Compound & Space group & Theory & Result \\
\hline
tetragonal Ca$_2$Mo$_2$NO$_5$ & P4/mmm, no. 123 & DFT-HSE06 & volume of the conventional unit cell 119.1 Å³; number of formula units Z 1; volume per atom 11.91 Å³ \\
CaAu2Al & P63/mmc & DFT-r2SCAN & volume of the conventional unit cell (Z = 2) 166.7 Å³ \\
rhombohedral PbHfO$_3$ & R3c, no. 161 & DFT-HSE06 & volume of the conventional unit cell (hexagonal axes) 432.0 Å³; number of atoms in the cell 30 \\
Pt2AgAu & R3m & DFT-r2SCAN & volume of the conventional unit cell (hexagonal axes) 194.0 Å³; number of formula units Z 3; volume per atom 16.17 Å³ \\
tetragonal Ti$_2$Te & I4/mmm, no. 139 & PET-MAD-S 1.6 (machine-learned potential) & volume of the conventional unit cell 108.6 Å³; number of formula units Z 2; volume per atom 18.10 Å³ \\
tetragonal AgCdAsS$_4$ & I$\bar{4}$, no. 82 & DFT-PBEsol & volume of the conventional unit cell 340.3 Å³; number of formula units Z 2 \\
In2Ga4Te5Se & Cm & rVV10 & volume of the conventional unit cell (Z = 2) 775.4 Å³ \\
cubic Ba$_2$SbTaO$_6$ & Fm$\bar{3}$m, no. 225 & DFT-r2SCAN & volume of the conventional unit cell (Z = 4) 616.9 Å³; volume per atom 15.42 Å³ \\
IrCu8 & I4/mmm & DFT-r2SCAN & volume of the conventional unit cell 212.7 Å³; number of formula units Z 2; volume per atom 11.82 Å³ \\
tetragonal Rb$_2$CaAu$_2$H$_2$ & I4/mmm, no. 139 & DFT-r2SCAN & volume of the conventional unit cell (14 atoms) 378.1 Å³ \\
Sb4S3 & R-3m & r2SCAN+rVV10 & volume of the conventional unit cell (hexagonal axes, Z = 3) 555.5 Å³; volume per atom 26.45 Å³ \\
Ti4NiAl & I422 & DFT (LDA) & volume of the conventional unit cell 180.0 Å³; number of formula units Z 2; volume per atom 15.00 Å³ \\